[r²SCAN-L] InAlN2 (R-3m): cell volume V (hexagonal axes) = 125.7 Å³, number of formula units Z = 3, volume per atom = 10.47 Å³
[PBEsol] rock-salt PbTe (Fm-3m): cell volume V = 267.5 Å³, number of formula units Z = 4
[RPBE] KAg2SbS4 (I-42m): cell volume V (16 atoms) = 455.2 Å³
[mBEEF] PdLa₂ (Pnma): cell volume V (12 atoms) = 343.8 Å³
[rigid-ion Morse (force field)] Al2SnSiO7 (Cm): cell volume V (22 atoms) = 244.4 Å³
[PBEsol] Al2Pd3Zn (P4/mmm): cell volume V = 83.74 Å³, number of formula units Z = 1
[r2SCAN] Hf₃B₄Bi (P6̄m2): cell volume V (Z = 1) = 104.7 Å³
[r2SCAN] MgGaAs (C2): cell volume V (12 atoms) = 268.9 Å³, volume per atom = 22.41 Å³
[r2SCAN] Hf₂Sc₃N₅ (I4/mmm): cell volume V = 228.2 Å³, number of formula units Z = 2, volume per atom = 11.41 Å³
[r2SCAN] Sc₄BCl₆ (Pbam): cell volume V (Z = 2) = 526.0 Å³, volume per atom = 23.91 Å³
[PBEsol+D4] Li₄Rb₃KTe₄ (Amm2): cell volume V = 722.2 Å³, number of formula units Z = 2
[PET-OMat-S (machine-learned potential)] CoPtFe₅Mn (Amm2): cell volume V = 198.3 Å³, number of formula units Z = 2, volume per atom = 12.39 Å³